Simulation summary

Cr2HfS6Tl3 (space group No. 12) was studied in r2SCAN meta-GGA, where its ρλ product along the least favorable axis equals 442 ×10⁻¹⁶ Ω m² and its spin polarization P of the electric current equals 20 %. Within r2SCAN meta-GGA, Mg10Pd2Sr (space group No. 69) is found to have a ρλ product along the least favorable axis of 18.0 ×10⁻¹⁶ Ω m². Within r2SCAN meta-GGA, MoSc3 (space group No. 62) is found to have a ρλ product along the least favorable axis of 43.4 ×10⁻¹⁶ Ω m². Within r2SCAN meta-GGA, FeSc2Zn3 (space group No. 166) is found to have a ρλ product along the least favorable axis of 16.1 ×10⁻¹⁶ Ω m² and a spin polarization P of the electric current of 47 %. C2CoPr (space group No. 9) was studied in r2SCAN meta-GGA, where its ρλ product along the least favorable axis equals 239 ×10⁻¹⁶ Ω m². Within r2SCAN meta-GGA, Ag4Mg3Sc (space group No. 123) is found to have a ρλ product along the least favorable axis of 11.9 ×10⁻¹⁶ Ω m². CaNiSn (space group No. 12) was studied in r2SCAN meta-GGA, where its ρλ product along the least favorable axis equals 27.7 ×10⁻¹⁶ Ω m². Within r2SCAN meta-GGA, BiRhSb (space group No. 14) is found to have a ρλ product along the least favorable axis of 129 ×10⁻¹⁶ Ω m². Within r2SCAN meta-GGA, Ga12La2Ni (space group No. 125) is found to have a ρλ product along the least favorable axis of 59.3 ×10⁻¹⁶ Ω m². Ag3La5 (space group No. 123) was studied in r2SCAN meta-GGA, where its ρλ product along the least favorable axis equals 242 ×10⁻¹⁶ Ω m². Ca2MnIrO6 (space group C2/m) was studied in r2SCAN+U, where its ρλ product along the least favorable axis equals 373 ×10⁻¹⁶ Ω m² and its spin polarization P of the electric current equals 100 %. MgRu6Ta5 (space group No. 71) was studied in r2SCAN meta-GGA, where its ρλ product along the least favorable axis equals 16.9 ×10⁻¹⁶ Ω m² and its spin polarization P of the electric current equals 9 %. Mn5SiP2 (space group Immm) was studied in r2SCAN meta-GGA, where its ρλ product along the least favorable axis equals 21.0 ×10⁻¹⁶ Ω m². Au4Ca3Pd2 (space group No. 12) was studied in r2SCAN meta-GGA, where its ρλ product along the least favorable axis equals 33.7 ×10⁻¹⁶ Ω m². Within r2SCAN meta-GGA, Ag3Cd2Sr (space group No. 191) is found to have a ρλ product along the least favorable axis of 17.6 ×10⁻¹⁶ Ω m². Within r2SCAN+rVV10, NiCoSe2 (space group P-4m2) is found to have a ρλ product along the least favorable axis of 102 ×10⁻¹⁶ Ω m² and a spin polarization P of the electric current of 6 %. Within r2SCAN meta-GGA, LaZr2 (space group Cmcm) is found to have a ρλ product along the least favorable axis of 77.4 ×10⁻¹⁶ Ω m². Within r2SCAN meta-GGA, La4Ir8P7 (space group P21/m) is found to have a ρλ product along the least favorable axis of 82.6 ×10⁻¹⁶ Ω m². Within r2SCAN meta-GGA, Am3O3S (space group No. 148) is found to have a ρλ product along the least favorable axis of 132 ×10⁻¹⁶ Ω m² and a spin polarization P of the electric current of 100 %. Within r2SCAN meta-GGA, Cu2In4La3 (space group No. 12) is found to have a ρλ product along the least favorable axis of 37.4 ×10⁻¹⁶ Ω m² and a spin polarization P of the electric current of 21 %. Within r2SCAN meta-GGA, Ge4PtRh3Sr2 (space group No. 115) is found to have a ρλ product along the least favorable axis of 36.3 ×10⁻¹⁶ Ω m². Cu3PdTi8 (space group No. 123) was studied in r2SCAN meta-GGA, where its ρλ product along the least favorable axis equals 52.4 ×10⁻¹⁶ Ω m². Within r2SCAN meta-GGA, HfNiZn (space group No. 189) is found to have a ρλ product along the least favorable axis of 18.4 ×10⁻¹⁶ Ω m². Within r2SCAN meta-GGA, Au4CaCuZn2 (space group No. 166) is found to have a ρλ product along the least favorable axis of 27.1 ×10⁻¹⁶ Ω m². Within r2SCAN meta-GGA, CoPdSn4 (space group No. 123) is found to have a ρλ product along the least favorable axis of 18.6 ×10⁻¹⁶ Ω m². Ni5RhTi6 (space group No. 12) was studied in r2SCAN meta-GGA, where its ρλ product along the least favorable axis equals 22.7 ×10⁻¹⁶ Ω m² and its spin polarization P of the electric current equals 15 %. CrSi2-type HfSn2 was studied in r2SCAN meta-GGA, where its ρλ product along the least favorable axis equals 19.8 ×10⁻¹⁶ Ω m². CInIrLa2 (space group No. 123) was studied in r2SCAN meta-GGA, where its ρλ product along the least favorable axis equals 15.7 ×10⁻¹⁶ Ω m². NiRh6W (space group No. 12) was studied in r2SCAN meta-GGA, where its ρλ product along the least favorable axis equals 8.84 ×10⁻¹⁶ Ω m² and its spin polarization P of the electric current equals -16 %. FePd3Pt4 (space group No. 139) was studied in r2SCAN meta-GGA, where its ρλ product along the least favorable axis equals 15.4 ×10⁻¹⁶ Ω m² and its spin polarization P of the electric current equals 28 %. CuLa2Sn (space group No. 11) was studied in r2SCAN meta-GGA, where its ρλ product along the least favorable axis equals 54.5 ×10⁻¹⁶ Ω m² and its spin polarization P of the electric current equals 42 %. Within r2SCAN meta-GGA, Ag6Ba2In (space group No. 164) is found to have a ρλ product along the least favorable axis of 21.4 ×10⁻¹⁶ Ω m².